First-principles data

r2SCAN+rVV10 gives Al2Te3 [Cc] a total magnetic moment of 0.00 μB per formula unit. rev-vdW-DF2 predicts that CuCoPtNi [Pmmm] (remark: another spin order may be lower) has a total spin moment of 2.64 μB per formula unit. r2SCAN+rVV10 gives LiCa2I2Cl2F [P-1] a total magnetic moment of 0.00 μB per formula unit. r2SCAN meta-GGA predicts that Ni3BeAlSi5 [P3m1] has a magnetic moment of 0.00 μB per formula unit.